DFT results

compound	symmetry	system	functional	remark	result
La3SbN	Cmmm	-	r²SCAN+rVV10	-	electrons per atom (filled shells, La 5d) 2.0; band centre from the Fermi level (filled shells, La 5d) -2.17 eV; electrons per atom (filled shells, La 4f) 0.2; band centre from the Fermi level (filled shells, La 4f) -2.07 eV; electrons per atom (filled shells, Sb 5s) 1.5; band centre from the Fermi level (filled shells, Sb 5s) -9.49 eV
Ag2F3	No. 15	-	r2SCAN meta-GGA	-	elastic constant (C46) -1.8 GPa
TiPd5In2	I4/mmm	-	r2SCAN meta-GGA	-	reflectance (450 nm) 63 %; reflectance (550 nm) 68 %; reflectance (633 nm) 63 %; reflectance (650 nm) 62 %
SnCdCaF6	No. 149	-	HSE06 hybrid DFT	-	calculated band gap 4.39 eV
HfPt2Se5Te	P3m1	-1.5% biaxial strain in the (0001) plane	HSE12s+SOC	-	calculated band gap 0.00 eV
PtO7N2	No. 14	-	HSE06+D3	-	calculated band gap 3.23 eV
BiCaS2F	No. 129	(112)-oriented surface, terminated by S (out of CaS), with Bi, half a layer of F, S, Ca (out of CaS) and CaS beneath, from the bulk band edges	r²SCAN+rVV10	-	surface electron affinity 4.09 eV
Sr6TiRu2O12	C2/m	-	r2SCAN meta-GGA	-	quadrupole coupling size (Ru) 133 MHz; highest NQR line (Ru) 39.3 MHz
Ge25Sb14Te6Se55 glass (at.%)	-	-	r²SCAN+rVV10	a learned potential made the glass	harmonic heat capacity (100 K) 0.207 J/(g K); harmonic heat capacity (150 K) 0.244 J/(g K); harmonic heat capacity (200 K) 0.261 J/(g K); harmonic heat capacity (250 K) 0.270 J/(g K); harmonic heat capacity (300 K) 0.276 J/(g K); harmonic heat capacity (400 K) 0.281 J/(g K)
Sc6As2PSe3	No. 12	uniaxial [100] strain of +2.4%, laterally clamped	DFT (PBEsol)	-	lowest optical phonon at the zone centre (negative if imaginary) 91.46 cm⁻¹
Cm2CF2	No. 164	-	HSE06 hybrid DFT	-	calculated least direct gap 1.75 eV; calculated band gap with spin-orbit coupling 1.57 eV
AlRh4Ti2Y	No. 166	-	r2SCAN meta-GGA	-	field gradient Vzz (Y) 0.27 ×10²¹ V/m²; field gradient's asymmetry (Y) 0.00; field gradient Vzz (Ti) 2.99 ×10²¹ V/m²; field gradient's asymmetry (Ti) 0.00; quadrupole coupling size (Ti) 17.8 MHz; highest NQR line (Ti) 3.82 MHz
FeAgCl5	No. 15	-	r²SCAN+U+rVV10	-	volume 26.3 Å³ per atom
Cd/CdSe(0001) stack	-	-	r²SCAN with HSE06 band edges	this method failed a lab check: a barrier's change between two contacts on one III–V crystal; this method failed a lab check: a barrier's change between two nitrides or other such compounds on Si or Ge	electron barrier -0.09 eV; hole barrier 1.50 eV
PtNiTa2Si2	No. 115	-	DFT-LDA	-	density of states within about 0.4 eV of the Fermi level 0.906 states/eV per atom
ZnNdPO	No. 166	-	r2SCAN meta-GGA	-	highest mode slope 3.0 cm-1/GPa; highest mode Gruneisen parameter 0.71; least Gruneisen parameter of modes from 50 cm-1 0.3; bulk modulus 104 GPa
GeSiS4	No. 82	-	GW (G₀W₀@r²SCAN)	-	calculated band gap 4.18 eV
marcasite-type RuSb2	Pnnm	electrons	r²SCAN + spin-orbit coupling	The undoped crystal's own electrons and holes change the coefficient by 10 μV/K or more up to 10¹⁹ per cm³ at 300 K, up to 10²⁰ at 600 K and up to 10²⁰ at 900 K, and the second set's often at heavier doping and lower temperature too. Those values, of which some even have their sign reversed, hang on the gap, and on giving electrons and holes the same relaxation time. HSE06 gives these bands a gap of 0.52 eV	highest power factor over relaxation time (with a coefficient of at least 100 microvolt per K, 600 K) 25 ×10¹⁰ W/(m K² s)
Mo2CrKO8	No. 164	-	r²SCAN+U	-	electrons per atom (filled shells, O 2p) 4.8; band centre from the valence band top (filled shells, O 2p) -2.87 eV
MnCa2O4	No. 139	-	r2SCAN meta-GGA	-	shear modulus 98 GPa; Young's modulus 245 GPa
Ti6BaO12	No. 12	-	r²SCAN+U	-	electron mass (along b) 5.5 m_e; electron mass (at 20° from the normal to the ab plane) 6.8 m_e; electron mass (at 20° from a) 12 m_e
AgTi2	No. 63	-	DFT (PBEsol)	-	density of states within about 0.4 eV of the Fermi level 1.349 states/eV per atom; spin polarisation near the Fermi level 2.18 %; largest spin moment on one atom 0.290 μB; energy relative to the I4/mmm order 136.8 meV/atom
C6H12CaCoO12	No. 15	-	r²SCAN+U+rVV10	-	electron density of states mass 20 m_e; effective density of conduction states at 300 K 2.3e+21 per cm³; distance to the next conduction band of its spin 0.18 eV; hole density of states mass 21 m_e; effective density of valence states at 300 K 2.4e+21 per cm³; distance to the next valence band of its spin 0.13 eV
FeRb3S3	No. 14	-	r²SCAN+rVV10	-	nearest neighbours (Fe–S) 2.25 Å; nearest neighbours (Rb–S) 3.18 Å